Q: What does r2SCAN give for the 121Sb Mössbauer effect in Zr4CSb2As (space group P-3m1, No. 164)?
A: The δ(Sb) relative to InSb is 1.19 mm/s, the Mössbauer quadrupole coupling of antimony is 3.29 mm/s, the electric field gradient V_zz at Sb is -7.51 ×10²¹ V/m² and the Sb-site field-gradient asymmetry parameter is 0.00.

Task: estimate the r2SCAN+rVV10 result for the 121Sb Mössbauer spectrum of InSbCl6 (space group P3).
Answer: δ(Sb) relative to InSb -10.90 mm/s, Mössbauer quadrupole coupling of antimony -0.72 mm/s, electric field gradient V_zz at Sb 1.65 ×10²¹ V/m² and Sb-site field-gradient asymmetry parameter 0.00

Q: What does r2SCAN+rVV10 give for the 121Sb Mössbauer effect in BaAg2BiSb (space group P4/nmm, No. 129)?
A: The δ(Sb) relative to InSb is 1.19 mm/s, the Mössbauer quadrupole coupling of antimony is -1.92 mm/s, the electric field gradient V_zz at Sb is 4.37 ×10²¹ V/m² and the Sb-site field-gradient asymmetry parameter is 0.00.

Q: What does r2SCAN give for the 121Sb Mössbauer effect in Sb2O5 (space group Cmmm, No. 65)?
A: The δ(Sb) relative to InSb is 9.54 mm/s, the Mössbauer quadrupole coupling of antimony is 5.59 mm/s, the electric field gradient V_zz at Sb is -12.7 ×10²¹ V/m² and the Sb-site field-gradient asymmetry parameter is 0.67.

Task: estimate the r2SCAN+rVV10 result for the 121Sb Mössbauer effect in GeSbSe2I (space group C2/m, No. 12).
Answer: δ(Sb) relative to InSb -6.06 mm/s, Mössbauer quadrupole coupling of antimony 7.23 mm/s, electric field gradient V_zz at Sb -16.5 ×10²¹ V/m² and Sb-site field-gradient asymmetry parameter 0.02

Task: estimate the r2SCAN+rVV10 result for the 121Sb Mössbauer effect in RbGeSbSe3 (space group P21/m, No. 11).
Answer: δ(Sb) relative to InSb -8.31 mm/s, Mössbauer quadrupole coupling of antimony -0.43 mm/s, electric field gradient V_zz at Sb 0.99 ×10²¹ V/m² and Sb-site field-gradient asymmetry parameter 0.78

Q: What does r2SCAN give for the 121Sb Mössbauer effect in NaLaScSbO6 (space group Pc, No. 7)?
A: The δ(Sb) relative to InSb is 8.56 mm/s, the Mössbauer quadrupole coupling of antimony is 0.40 mm/s, the electric field gradient V_zz at Sb is -0.92 ×10²¹ V/m² and the Sb-site field-gradient asymmetry parameter is 0.89.

Q: What does r2SCAN give for the 121Sb Mössbauer effect in Y8Ge5Sb (space group I-4, No. 82)?
A: The δ(Sb) relative to InSb is 1.55 mm/s, the Mössbauer quadrupole coupling of antimony is -3.81 mm/s, the electric field gradient V_zz at Sb is 8.68 ×10²¹ V/m² and the Sb-site field-gradient asymmetry parameter is 0.00.

Q: What does r2SCAN give for the 121Sb Mössbauer effect in Au3Sn2Sb (space group C2/c, No. 15)?
A: The δ(Sb) relative to InSb is -2.26 mm/s, the Mössbauer quadrupole coupling of antimony is 7.23 mm/s, the electric field gradient V_zz at Sb is -16.5 ×10²¹ V/m² and the Sb-site field-gradient asymmetry parameter is 0.77.

Q: What does r2SCAN give for the 121Sb Mössbauer effect in Sc3Zr3FeSb2 (space group P-62m, No. 189)?
A: The δ(Sb) relative to InSb is 1.84 mm/s, the Mössbauer quadrupole coupling of antimony is -0.54 mm/s, the electric field gradient V_zz at Sb is 1.23 ×10²¹ V/m² and the Sb-site field-gradient asymmetry parameter is 0.00.

Task: estimate the r2SCAN+rVV10 result for the 121Sb Mössbauer effect in RbNa2SbS4 (space group I-42m, No. 121).
Answer: δ(Sb) relative to InSb 2.87 mm/s, Mössbauer quadrupole coupling of antimony -0.40 mm/s, electric field gradient V_zz at Sb 0.90 ×10²¹ V/m² and Sb-site field-gradient asymmetry parameter 0.00

Task: estimate the r2SCAN+rVV10 result for the 121Sb Mössbauer spectrum of Ti2SbSe2 (space group R-3m).
Answer: δ(Sb) relative to InSb 0.91 mm/s, Mössbauer quadrupole coupling of antimony 6.51 mm/s, electric field gradient V_zz at Sb -14.9 ×10²¹ V/m² and Sb-site field-gradient asymmetry parameter 0.00